Simulation summary

DFT-r2SCAN run on Mn₈Hf₃Sc [Cm, No. 8] finished: C44 = 78.1 GPa, C55 = 78.4 GPa, C66 = 78.1 GPa, C15 = 9.9 GPa, C25 = -3.8 GPa, C35 = -0.2 GPa